First-principles data

## trigonal lithium silver fluoride (Li2AgF3) (#164)
AM05 results
unit cell volume (6 atoms): 61.52 Å³

## monoclinic indium hafnium zirconium nitride (InHfZr4N4) (#8)
PBEsol results
unit cell volume: 286.9 Å³
number of formula units Z: 2

## PdTe2 (Pa-3)
r²SCAN results
unit cell volume: 296.3 Å³
number of formula units Z: 4
volume per atom: 24.69 Å³

## monoclinic sodium lithium protactinium selenide (Na3LiPa2Se6) (#12)
r2SCAN+rVV10 results
unit cell volume: 612.5 Å³
number of atoms in the cell: 24

## 1T-SnSe2
MACE-MPA-0+D3(BJ) (machine-learned potential) results
unit cell volume (Z = 1): 77.31 Å³

## AgHg2BSe2S2 (Pmn21)
HSE06 results
unit cell volume: 359.1 Å³
number of formula units Z: 2

## tetragonal potassium barium magnesium arsenide (KBaMg3As3) (#129)
r2SCAN+rVV10 results
unit cell volume (16 atoms): 412.3 Å³

## tetragonal W-Ta-Ag compound WTa5Ag2 (#115)
HSE06 results
unit cell volume: 139.5 Å³
number of atoms in the cell: 8